r2SCAN meta-GGA gives tetragonal LaScAl intermetallic [P4/nmm] a resistivity times mean free path along worst axis of 51.3 ×10⁻¹⁶ Ω m² and a spin polarisation of current of 10 %. rev-vdW-DF2 predicts that an ultrathin sheet of Ta2CSeTe (bilayer, parallel stacking, Te over Ta) has a density of states within about 0.2 eV of the Fermi level of 0.179 states/eV per atom.